{"compound": "strontium gallate (SrGa₂O₄)", "space_group": "P2₁", "method": "r2SCAN", "electron mass 11° off the ab-plane normal [mₑ]": 0.40, "electron effective mass perpendicular to that direction [mₑ]": 0.37}
{"compound": "film of IrGe on 3C-SiC(100)", "method": "r2SCAN with HSE06 band edges", "remark": "this method failed its lab check", "n-type Schottky barrier [eV]": 0.79, "p-type Schottky barrier [eV]": 1.43}